Calculations on orthorhombic EuBi<sub>2</sub> (Cmcm) with r²SCAN+rVV10 yield a normalized first moment of the occupied Bi 6p projected density of states about E<sub>F</sub> of -2.54 eV. With r²SCAN+rVV10 shifted to the HSE06 gap, we obtain for tetragonal BaMn<sub>2</sub>Sb<sub>2</sub> (I4/mmm) a long-wavelength index of refraction of 3.57, an electronic part of the relative permittivity (ε<sub>el</sub>) of 12.8, a refractive index at 589 nm of 4.13, an optical anisotropy Δn in the long-wavelength limit of 0.174, a Δn(589 nm) of 0.891 and a direct absorption edge (α = 1 μm⁻¹) of 1.09 eV. Calculations on tetragonal Mg<sub>5</sub>GaSn (P4/mmm) with r²SCAN yield a n(Ga 4s) per atom summed over filled states of 1.6, a normalized first moment of the occupied Ga 4s projected density of states about E<sub>F</sub> of -6.88 eV, a n(Ga 4p) per atom summed over filled states of 4.1, a normalized first moment of the occupied Ga 4p projected density of states about E<sub>F</sub> of -2.58 eV, a n(Sn 5s) per atom summed over filled states of 1.8 and a normalized first moment of the occupied Sn 5s projected density of states about E<sub>F</sub> of -7.92 eV. Calculations on Ag2InBSe4 (I-4) with r²SCAN + spin-orbit coupling (remark: The undoped crystal's own electrons and holes change the coefficient by 10 μV/K or more up to 10¹⁸ per cm³ at 900 K, and the second set's often at heavier doping and lower temperature too. Those values hang on the gap, and on giving electrons and holes the same relaxation time. r2SCAN usually makes a gap too narrow. HSE06 gives these bands a gap of 1.51 eV) yield an equilibrium electron-hole pair density of the undoped crystal at 600 K of 3.8e+15 per cm³ and an equilibrium electron-hole pair density of the undoped crystal at 900 K of 1.6e+17 per cm³. With r²SCAN, we obtain for orthorhombic Mg<sub>5</sub>Pt<sub>6</sub>Sn (Cmmm) a Drude plasma energy ħΩ_p of 6.22 eV, an rms band velocity at the Fermi level of 10.6 ×10⁵ m/s, a product of resistivity and mean free path of 14.3 ×10⁻¹⁶ Ω m², an ω<sub>p</sub>,min of 5.01 eV, a maximum plasma frequency of 7.79 eV and a ρλ along the most favorable axis of 8.99 ×10⁻¹⁶ Ω m². Calculations on half-Heusler TiFeSb with r²SCAN yield a maximum atomic magnetic moment μ<sub>max</sub> of 2.04 μ_B, a saturation magnetisation μ_0M_s of 0.21 T and an absolute spin polarisation at the Fermi level of 84 %. Calculations on a neutral carbon vacancy defect in tetragonal Ta<sub>4</sub>NbC<sub>4</sub> (I4/m) (C-rich) with r²SCAN yield a formation energy before relaxation of 1.74 eV and a change in total magnetic moment of 0.0 μ_B. With r²SCAN+rVV10, we obtain for rhombohedral Ga<sub>7</sub>Te<sub>10</sub> (R32) (at 300 kelvin) a cutoff frequency for 50% of the phonon heat transport of 16 cm-1 and a cutoff frequency for 90% of the phonon heat transport of 51 cm-1.